We ran DFT-PBEsol on BiMg6Sb3 (Cm, No. 8) and found that its mean nearest-neighbour (NN) distance of antimony for a coordination number of 7 is 2.958 Å and its mean nearest-neighbour (NN) distance of bismuth for a coordination number of 7 is 2.997 Å.